Task: estimate the r2SCAN result for the Sc-Co-Bi compound Sc₆CoBi₂ [P6̄2m].
Answer: energy above the convex hull 8 meV/atom, energy of cohesion 4.22 eV per atom, density of states at the Fermi level 0.60 per eV per atom, bare Sommerfeld coefficient 12.69 mJ/(mol K²), mass per unit volume 6.04 g cm⁻³ and SOC-corrected formation energy -0.482 eV per atom

Task: estimate the r2SCAN result for the Ni-Pt-Zn compound Ni₂PtZn [I4̄m2].
Answer: energy above the convex hull 55 meV/atom, energy of cohesion 4.38 eV per atom, density of states at the Fermi level 0.67 per eV per atom, bare Sommerfeld coefficient 6.28 mJ/(mol K²), mass per unit volume 12.62 g cm⁻³ and SOC-corrected formation energy -0.253 eV per atom

Task: estimate the PBEsol+DMFT result for the Co-Ni-Cu compound CoNiCu [P3m1].
Answer: γ 51.00 mJ/(mol K²)

Task: estimate the r2SCAN result for La₄Ge₂N [Cmce].
Answer: energy above the convex hull 50 meV/atom, energy of cohesion 5.08 eV per atom, density of states at the Fermi level 0.58 per eV per atom, bare Sommerfeld coefficient 9.66 mJ/(mol K²) and mass per unit volume 6.12 g cm⁻³

Q: What does r2SCAN+U give for CaCoP₂O₇ [P1̄]?
A: The phonon contribution to the entropy (T = 50 K) is 11 J/(mol K), the phonon contribution to the entropy (T = 100 K) is 44 J/(mol K), the phonon contribution to the entropy (T = 200 K) is 119 J/(mol K), the phonon contribution to the entropy (T = 298 K) is 184 J/(mol K), the phonon contribution to the entropy (T = 600 K) is 331 J/(mol K) and the phonon contribution to the entropy (T = 1000 K) is 459 J/(mol K).

Task: estimate the r2SCAN result for inverse perovskite Sm₃InN.
Answer: density of states at the Fermi level 0.36 per eV per atom, bare Sommerfeld coefficient 4.20 mJ/(mol K²) and mass per unit volume 8.01 g cm⁻³

Task: estimate the r2SCAN result for the Ti-Ta-Cu-Au compound TiTaCuAu [P4mm].
Answer: energy above the convex hull 48 meV/atom, energy of cohesion 5.18 eV per atom, density of states at the Fermi level 0.40 per eV per atom, bare Sommerfeld coefficient 3.76 mJ/(mol K²), mass per unit volume 12.89 g cm⁻³ and SOC-corrected formation energy -0.214 eV per atom

Task: estimate the r2SCAN result for TiZnAl [Imma].
Answer: energy above the convex hull 18 meV/atom, energy of cohesion 3.62 eV per atom, density of states at the Fermi level 0.45 per eV per atom, bare Sommerfeld coefficient 3.21 mJ/(mol K²) and mass per unit volume 5.10 g cm⁻³

Q: What does r2SCAN give for the Ba-Pt-Zn compound Ba₂PtZn₃ [Fmmm]?
A: The energy above the convex hull is 46 meV/atom, the energy of cohesion is 2.81 eV per atom, the density of states at the Fermi level is 0.57 per eV per atom, the bare Sommerfeld coefficient is 8.10 mJ/(mol K²), the mass per unit volume is 6.82 g cm⁻³ and the SOC-corrected formation energy is -0.438 eV per atom.

Q: What does r2SCAN+rVV10 give for ordered Rb₁.₅Li₀.₅USe₃ [C2/m]?
A: The energy above the convex hull is 8 meV/atom, the energy of cohesion is 4.26 eV per atom, the density of states at the Fermi level is 0.20 per eV per atom, the bare Sommerfeld coefficient is 2.76 mJ/(mol K²), the mass per unit volume is 5.54 g cm⁻³ and the SOC-corrected formation energy is -1.579 eV per atom.

Q: What does PBEsol+DMFT give for Ba₄CuAgAu₂O₈ [I4/mmm]?
A: The γ is 36.50 mJ/(mol K²).

Q: What does r2SCAN give for ZrMnSi [P-62m]?
A: The energy above the convex hull is 10 meV/atom, the energy of cohesion is 5.29 eV per atom, the density of states at the Fermi level is 0.40 per eV per atom, the bare Sommerfeld coefficient is 2.82 mJ/(mol K²) and the mass per unit volume is 5.92 g cm⁻³.